DFT results

Compound & Symmetry & Case & Functional & Remark & Result \\
\hline
Sc2GaSi2 & P4/mbm, No. 127 & - & DFT-r2SCAN & - & Si 3p orbital occupancy per atom 3.0; mean energy of the filled silicon 3p states measured from the Fermi level -3.81 eV \\
W3MoSe8 & P-6m2 & - & Boltzmann equation in r²SCAN+rVV10 & - & relative coherence contribution to the lattice thermal conductivity at 300 K (BTE, r2SCAN) 0.00 %; κ_L anisotropy (max/min) at 300 K from the r²SCAN phonon BTE 38.61; minimum principal component of κ_ph(300 K) from the BTE at the r²SCAN level 1.40 W/mK; mean relative phonon linewidth at 300 K (BTE, r2SCAN) 0.20 %; average κ_L at 300 K (BTE, r2SCAN) 36.39 W/mK \\
NaCoPu2N4 & Cmcm, No. 63 & - & DFT-r2SCAN & - & energy above the convex hull 87 meV per atom; cohesive energy 4.76 eV atom⁻¹; density 8.75 g cm⁻³; formation energy per atom including spin-orbit coupling -0.879 eV atom⁻¹ \\
HfMnB4 & P6/mmm, No. 191 & - & DFT-r2SCAN & metallic, and in good metals electrons carry most of the heat & Pugh ratio (K/G) 1.12; longitudinal wave speed c_L 7.60 km/s; sound velocity v_T (shear mode) 4.85 km/s; mean acoustic wave velocity 5.33 km/s; T_Debye 767 K; lower limit of lattice thermal conductivity 2.2 W/mK \\
Sc15As8 & P-4m2, No. 115 & - & DFT-r2SCAN & - & γ (most stable face and termination) 0.97 J/m2; Φ (lowest-energy face, lowest-energy termination) 4.05 eV \\
Fm-3m KH(110) on F-43m GaAs(110), fit 2 & - & - & r²SCAN+rVV10 & - & work of interfacial separation 1.19 J/m2; shortest distance across the interface 1.68 Å; interfacial dipole -3.49 eV \\
Fe6GaGe & P4/mmm, No. 123 & (001) biaxial strain, ε = -1.5% & SevenNet-0 (machine-learned potential) & - & strain energy 2.756 meV per atom; ⟨σ_∥⟩ (tension positive) -2.478 GPa \\
cesium hexafluorophosphate & R-3, No. 148 & - & DFT-HSE06 & - & calculated E_g^dir 10.01 eV; calculated band gap including spin-orbit coupling 9.99 eV \\
Ag2ZnSnTe2S2 & Fmm2, No. 42 & at a temperature of 300 K & r²SCAN+rVV10 & - & frequency at which the normalised accumulated lattice thermal conductivity reaches 50% 31 cm-1; frequency at which the normalised accumulated lattice thermal conductivity reaches 90% 83 cm-1 \\
wurtzite GaN & P63mc & interstitial H next to interstitial N & DFT-r2SCAN & - & (+2/+1) level relative to the valence band maximum -0.38 eV; (+1/0) level relative to the valence band maximum 1.21 eV \\
Ta2Nb5W5 & C2/m, No. 12 & - & DFT-r2SCAN & - & bandwidth of hyperbolic dispersion 0.00 eV; mean imaginary part of the interband dielectric function from 800 to 2500 nm 34 \\
SrPdPtAl5 & Imm2, No. 44 & - & DFT-r2SCAN & - & strontium electric field gradient (V_zz) 7.30 ×10²¹ V/m²; (V_xx − V_yy)/V_zz at the Sr site 0.21; unsigned quadrupole coupling constant (QCC) of Sr 53.8 MHz; maximum strontium nuclear quadrupole resonance (NQR) frequency 8.94 MHz; palladium electric field gradient (V_zz) -0.58 ×10²¹ V/m² \\
Ba2SnTe4 & P21/c, No. 14 & - & r²SCAN+rVV10 & - & effective mass of holes at 8° to the ab-plane normal 0.23 mₑ; hole effective mass along [010] 1.4 mₑ; effective mass of holes at 8° to the a-axis 1.9 mₑ \\
(NH4)2CrCl6 & Fm-3m, No. 225 & - & r²SCAN+U+rVV10 & - & E_form -0.80 eV atom⁻¹ \\
CaYPt2P2 & P-3m1, No. 164 & - & DFT-r2SCAN & - & imaginary part of the dielectric constant due to interband transitions at 3 eV 5.3; imaginary part of the dielectric constant due to interband transitions at 5 eV 8.4 \\
BaPdNiAl & R3m, No. 160 & - & DFT-PBEsol & - & lowest optical phonon frequency at Γ (imaginary shown as negative) 58.96 cm-1; phonon-induced electrical resistivity parallel to the basal plane at 300 K 17.86 μΩ·cm; phonon resistivity ρ_ph parallel to c at T = 300 K 69.01 μΩ·cm; λ_e-ph 0.390; electronic mean free path ℓ at 300 K 6.381 nm \\